CsKAsP2 (space group #69) by r2SCAN+rVV10 → calculated energy gap 0.90 eV